Simulation summary

crystal	symmetry	case	functional	remark	result	experiment
Ag₈AlSn₂	P-1	-	r2SCAN	-	ħω_p 5.85 eV; v_F,rms 9.53 ×10⁵ m/s; λ × ρ_0 14.5 ×10⁻¹⁶ Ω m²; minimum plasma frequency 5.24 eV; max. plasma freq. 6.48 eV; resistivity–mean free path product along the best axis 12.2 ×10⁻¹⁶ Ω m²	-
ZrCuSn	P6₃mc	+1% biaxial strain in the (0001) plane	PET-OMAD-S (machine-learned potential)	without LO-TO splitting	highest-frequency Γ mode without LO–TO splitting 206 cm-1	-
BaNi₂Cu₃	P6/mmm	-	r2SCAN	-	hyperbolic window width ΔE 0.00 eV; chroma C* 1; L* value 77.4; a* 0.00; yellowness (b*) -1; minimum plasma frequency over polarization directions 3.97 eV	-
NaPuMo₂O₈	I-4	-	r²SCAN+U	-	magnetic moment 0.42 μ_B/atom	-
Ga₃AlPBi₂As	Pmm2	-	r2SCAN	-	E_mix (ref. Ga₃AlPAs₃ and Ga₃AlPBi₃, both Pmm2) 58.16 meV atom⁻¹	-
Y₄N₂S₃	Pnnm	-	r²SCAN shifted to the HSE06 gap	-	computed absorption edge offset above E_g 0.48 eV; direct absorption onset at α = 10 μm⁻¹ 3.55 eV; α_direct at λ = 589 nm 0.00 per μm; ideal solar cell efficiency for a 0.5 μm thick absorber with direct absorption only 7.7 %	-
CaRu₂Ge₂	I4/mmm	-	r2SCAN	without LO-TO splitting	highest-frequency Γ mode without LO–TO splitting 284 cm-1	-
Y₂ZrCu₄Si₄	Immm	-	r2SCAN	-	reflectance dip wavelength 720 nm; R_min at the reflectivity dip 46 %	-
Pd2Si	P4/nmm	-	PBEsol	doubtful	phonon resistivity ρ_ph perpendicular to c at room temperature 18.94 μΩ·cm	Pd2Si (Fe2P type, P-62m): resistivity 18.9 μΩ cm (single crystal, in the basal plane, 298 K)
NbW4Mo	Amm2	(010) surface, 6.3 Å film	r2SCAN	doubtful: the cells may differ in a second way, such as a distortion that only some of them made, so their differences needn't come from the stated change	near-Fermi-level density of states (DOS, window half-width ≈ 0.2 eV) 0.839 states/eV per atom	-
La(111) on B-ended Mo2B(001) (CuAl2 structure)	-	-	r²SCAN+rVV10	-	interfacial cleavage energy 3.15 J/m^2; effective work of adhesion min(W_sep, 2γ_metal) 1.70 J/m^2; contact angle θ 0 deg; interfacial spacing d 2.02 Å	-
Ti₄Pd₃Cu₂	C2/m	-	r2SCAN	-	DOS at the Fermi level 0.65 per eV per atom	-